DFT (r2SCAN) gives the Sr2GeN2(010) surface (Cmce) (Sr termination above N) a mean tensile surface stress (τ11 + τ22)/2 of 1.3 N/m.
DFT (r2SCAN) predicts that the (100) surface of CaAs3 (P-1) (ending in As over Ca) has a mean tensile surface stress (τ11 + τ22)/2 of 0.6 N/m.
DFT (r2SCAN) gives the TiRhSi(101) surface (Pnma) (TiSi termination above Ti) a mean tensile surface stress (τ11 + τ22)/2 of 1.3 N/m.
DFT (r2SCAN) gives the MgIn2N2(10-14) surface (R-3m) (In termination above N) a mean tensile surface stress (τ11 + τ22)/2 of 1.0 N/m.
DFT (r2SCAN) gives the (31-1) surface of Sr2Ge3O8 (C2/m) (ending in O over O and Ge) a mean tensile surface stress (τ11 + τ22)/2 of 0.7 N/m.
DFT (r2SCAN) gives the (001) surface of Sr13Si14O (C2/m) (ending in half a plane of SrO over Si) a mean tensile surface stress (τ11 + τ22)/2 of 0.8 N/m.
DFT (r2SCAN) gives the SrPdP(10-10) surface (P63/mmc) (P (out of PdP) termination above Pd (out of PdP) and 2 Sr) a mean tensile surface stress (τ11 + τ22)/2 of 0.0 N/m.
DFT (r2SCAN) predicts that the Ti2Pd3(100) surface (Cmcm) (Pd termination above Ti) has a mean tensile surface stress (τ11 + τ22)/2 of 3.9 N/m.